Computed values

* lithium silver calcium bromide (LiAg₂CaBr₆) (P1̄): r2SCAN+rVV10 shifted to the HSE06 gap n(0) 3.83, optical dielectric constant 14.7, refractive index at 589 nm 1.89, Δn (long-wavelength limit) 3.257, Δn at 589 nm 0.120, threshold energy for direct absorption of 1 per micrometer 0.49 eV
* CsRb2K2P4 (C2/m): r2SCAN+rVV10 shifted to the HSE06 gap calculated absorption onset energy minus bandgap 0.36 eV, threshold energy for direct absorption of 10 per micrometer 0.93 eV, direct absorption coefficient at 589 nm 1.4 per μm, ideal solar cell efficiency for a 0.5 μm thick absorber with direct absorption only 13.8 %
* rubidium calcium arsenide (RbCaAs) (P4/nmm), mobile electrons: HSE06 with spin–orbit coupling largest ratio of power factor to scattering time at room temperature 2.0 ×10¹⁰ W/(m K² s), largest ratio of power factor to scattering time at 600 K 5.5 ×10¹⁰ W/(m K² s), largest ratio of power factor to scattering time at 900 K 13 ×10¹⁰ W/(m K² s)
* NbCoSi (Pnma), (112) surface, no spin: r2SCAN workfunction 4.55 eV
* lanthanum copper oxide (LaCu₃O₄) (Pm3̄n): r2SCAN+U DOS(E_F) 0.22 per eV per atom
* sodium copper arsenide (Na₂CuAs) (Cmcm): r2SCAN with spin–orbit coupling (remark: The undoped crystal's own electrons and holes change the coefficient by 10 μV/K or more up to 10¹⁹ per cm³ at 900 K, and the second set's often at heavier doping and lower temperature too. Those values hang on the gap, and on giving electrons and holes the same relaxation time. r2SCAN usually makes a gap too narrow. HSE06 gives these bands a gap of 1.27 eV) Seebeck coefficient α at 600 K without doping -320 μV/K, Seebeck coefficient α at 900 K without doping -254 μV/K
* CuZn2GaTe4 (I-42m), +0.8% biaxial strain in the (100) plane: PBEsol lowest optical-branch frequency at the BZ center (negative for an imaginary mode) 54.96 cm^-1
* barium rhodium zirconium oxide (Ba₂RhZrO₆) (Fm3̄m): r2SCAN average volume per atom 13.7 Å^3/atom